Simulation summary

sillenite-type Bi<sub>12</sub>GeO<sub>20</sub> by r2SCANh -> ΔH<sub>f</sub> -1.33 eV per atom
monoclinic GaAsAl<sub>4</sub>N<sub>2</sub>P<sub>4</sub> [Cm] by rSCAN (remark: doubtful: it includes the strain energy of another functional's geometry) -> ΔH<sub>f</sub> -0.59 eV per atom